| Formula | Space group | Case | Method | Longest Pd bond length in the first coordination shell [Å] | Strain perpendicular to the (100) plane [%] |
|---|---|---|---|---|---|
| BaAg2Pd | Cmcm | (100) plane strained biaxially by +0.8% | r2SCAN | 3.334 | -0.585 |